Computed values

CsAlF4·2H2O (C2/c), electrons | r²SCAN with spin–orbit coupling | Seebeck coefficient at 600 K (doping 1e+18 per cm³): -496 μV/K | Seebeck coefficient at 600 K (doping 1e+19 per cm³): -300 μV/K | Seebeck coefficient at 600 K (doping 1e+20 per cm³): -125 μV/K
C2LaRh (P4_1), electron carriers | HSE06 with spin–orbit coupling | Seebeck coefficient at 600 K (doping 1e+18 per cm³): 52 μV/K | Seebeck coefficient at 600 K (doping 1e+19 per cm³): 3 μV/K | Seebeck coefficient at 600 K (doping 1e+20 per cm³): -194 μV/K | Seebeck coefficient at 600 K (doping 1e+21 per cm³): -106 μV/K